Calculated properties

Crystal	Symmetry	System	Method	Remark	Result
CaCuGe₃	I4mm, #107	-	r²SCAN	-	real dielectric function ε_1(633 nm) -2.0; imaginary dielectric function ε_2(633 nm) 22
TiSiO4	I-4	-	LDA	doubtful	m_h* (harmonic average over directions) 1.605 m0
BaPtSb	P6̄m2, #187	(101̄0)-oriented surface, outermost layer half a plane of Ba, subsurface Sb	r2SCAN+rVV10	-	work function φ 2.71 eV
trigonal La₂O₃ (0001) covered by tetragonal Sn (101)	-	-	r2SCAN+rVV10 with HSE06 band edges	this method failed a lab check: a barrier's change between two metals on one substrate	n-type Schottky barrier height 1.91 eV; p-type Schottky barrier height 3.36 eV